First-principles data

At the PBEsol level, Cs₂Pb₂Br₃Cl₃ [R-3m, no. 166] shows a volume of the conventional unit cell (hexagonal axes) of 1133 Å³ and a number of formula units Z of 3.

According to LDA, cubic germanium monosulfide [Fm-3m, no. 225] has a volume of the conventional unit cell (8 atoms) of 148.1 Å³.

At the r2SCAN level, BaSrBe₄As₄ [P4/mmm, no. 123] shows a volume of the conventional unit cell (10 atoms) of 191.6 Å³.

According to r²SCAN+rVV10, C₈H₁₁NO₂S [P-1, no. 2] has a volume of the conventional unit cell of 414.0 Å³ and a number of atoms in the cell of 46.

At the PET-OMat-S (machine-learned potential) level, BaSr7Ge16 [Pm] shows a volume of the conventional unit cell (24 atoms) of 669.9 Å³.

According to r2SCAN, LiCuGa₂Se₂S₂ [C2, no. 5] (remark: doubtful: two programs disagree under PBEsol) has a volume of the conventional unit cell of 331.4 Å³ and a number of atoms in the cell of 16.

At the r²SCAN+rVV10 level, C₁₆H₁₅NO₂S [P-1, no. 2] shows a volume of the conventional unit cell of 644.0 Å³, a number of atoms in the cell of 70 and a volume per atom of 9.200 Å³.

According to PET-OMAD-S (machine-learned potential), GeYSbS₄ [I-4m2, no. 119] has a volume of the conventional unit cell (14 atoms) of 318.6 Å³ and a volume per atom of 22.76 Å³.

At the LDA level, Ag₃Sb [Pmm2, no. 25] shows a volume of the conventional unit cell of 72.91 Å³, a number of atoms in the cell of 4 and a volume per atom of 18.23 Å³.

At the SevenNet-l3i5 (machine-learned potential) level, CaBiSe₂F [P4/nmm, no. 129] shows a volume of the conventional unit cell of 243.8 Å³, a number of formula units Z of 2 and a volume per atom of 24.38 Å³.

At the SevenNet-l3i5 (machine-learned potential) level, SnGe₃ [P3m1, no. 156] shows a volume of the conventional unit cell of 106.5 Å³ and a number of formula units Z of 1.

At the rev-vdW-DF2 level, Rb6Ag3O2 [P-3m1] shows a volume of the conventional unit cell of 370.9 Å³, a number of formula units Z of 1 and a volume per atom of 33.72 Å³.

According to r2SCAN, Cu₅Au₂Zn₄ [C2/m, no. 12] has a volume of the conventional unit cell (22 atoms) of 294.4 Å³.

At the PBE level, Ni₄GaGe₃ [Pmc2₁, no. 26] shows a volume of the conventional unit cell of 218.4 Å³ and a number of atoms in the cell of 16.

According to EAM (force field), Fe₂CoPd [P-6m2, no. 187] has a volume of the conventional unit cell (4 atoms) of 49.40 Å³.

According to r²SCAN+rVV10, Pb₃InTe₄ [Fm-3m, no. 225] has a volume of the conventional unit cell (Z = 8) of 2147 Å³.